First-principles data

## Ag2TlInI4 (P2/m)
r2SCAN results
mean distance from the Ag site to its 6 nearest neighbours: 3.091 Å